Calculated properties

At the r²SCAN+DMFT at 600 K, paramagnetic level, Ba$_2$AlCr$_2$F$_{11}$ (No. 145) shows a largest instantaneous local moment along one axis by DMFT of 3.96 μB, a paramagnet's largest lasting local moment along one axis by DMFT of 3.93 μB and a gap of the paramagnet by DMFT of 3.02 eV.